Computed values

r2SCAN gives ScMn2Sn2 (I4/mmm) a magnetic moment per atom of 1.5 μB/atom.

r2SCAN predicts that TiAgSn (P6_3/mmc) has a magnetic moment per atom of 0.0 μB/atom.

r2SCAN+rVV10 predicts that Pt4Si (P4/nmm) has a magnetic moment per atom of 0.0 μB/atom.

r2SCAN+D3(BJ)-ATM gives a (11-20) slab of NaLiCuF6 (P312) (7.5 Å film) a magnetic moment per atom of 0.2 μB/atom.

r2SCAN predicts that Mn3TiN3 (Pmmm) has a magnetic moment per atom of 0.0 μB/atom.

r2SCAN predicts that Ni15ZnSn4 (P4/mmm) has a magnetic moment per atom of 0.1 μB/atom.

TASK predicts that Mn3WO6 (R-3) (-1.5% uniaxial strain along [11-20]) (remark: not the ground state) has a magnetic moment per atom of 1.5 μB/atom.

r2SCAN+U gives Mg3ZnV8O16 (C2) a magnetic moment per atom of 0.0 μB/atom.

HSE06+D3 predicts that Ca2MgH6 (P-3m1) has a magnetic moment per atom of 0.0 μB/atom.

HSE06 gives LiPa3O8 (Pm-3m) a magnetic moment per atom of 0.0 μB/atom.

r2SCAN predicts that TlRuO4 (P-1) has a magnetic moment per atom of 0.0 μB/atom.

r2SCAN+rVV10 gives LiEuBr4 (I41/a) a magnetic moment per atom of 1.0 μB/atom.

rev-vdW-DF2 gives As3Cl7 (P-1) a magnetic moment per atom of 0.0 μB/atom.

r2SCAN+rVV10 predicts that KNpI6 (C2/m) has a magnetic moment per atom of 0.0 μB/atom.

r2SCAN gives Sc7Sn (Fm-3m) a magnetic moment per atom of 0.0 μB/atom.

r2SCAN+rVV10 gives V6Rh7Bi7 (P1) a magnetic moment per atom of 0.0 μB/atom.

r2SCAN+rVV10 gives CuScSe2 (P-3m1) a magnetic moment per atom of 0.0 μB/atom.

r2SCAN+U gives RbCo(SeO4)2 (P-1) a magnetic moment per atom of 0.3 μB/atom.

WC gives RbCrTe2 (R3m) a magnetic moment per atom of 0.8 μB/atom.

LDA gives Ta2VFe3 (R-3m) (spins parallel) a magnetic moment per atom of 0.2 μB/atom.

HSE06 predicts that Ba3AlN3 (P63/m) has a magnetic moment per atom of 0.0 μB/atom.

r2SCAN+rVV10 predicts that I3Br (P-1) has a magnetic moment per atom of 0.0 μB/atom.

r2SCAN gives Hf2VFeAl2 (Amm2) a magnetic moment per atom of 0.3 μB/atom.

r2SCAN gives α-magnesium sesquicarbide a magnetic moment per atom of 0.0 μB/atom.

r2SCAN+rVV10 gives Mg2ZnO3 (P-3m1) a magnetic moment per atom of 0.0 μB/atom.

LDA (VWN) predicts that MnFeCo6Ga4 (Cmmm) (1 + 1 superlattice) has a magnetic moment per atom of 0.8 μB/atom.

r2SCAN+rVV10 gives Na3GdI3Br3 (R3) a magnetic moment per atom of 0.7 μB/atom.

r2SCAN gives WRuIr2Pt (Cm) a magnetic moment per atom of 0.0 μB/atom.

Experimentally, Fe2TiAl (phase not stated) has a saturation moment per atom of 0.0275 μB (4.2 K). r2SCAN gives Fe2TiAl (Fm-3m) a magnetic moment per atom of 0.3 μB/atom.

r2SCAN gives cubic perovskite RbUO3 a magnetic moment per atom of 0.0 μB/atom.

HSE06 predicts that BaCrNiAs2 (I-4m2) (remark: doubtful) has a magnetic moment per atom of 0.4 μB/atom.

r2SCAN gives Rb4CdNp3O12 (Im-3m) a magnetic moment per atom of 0.0 μB/atom.